DFT results

We ran DFT (PBEsol) on CoPbGe [F-43m] and found that its net moment per formula unit is 0.00 μB.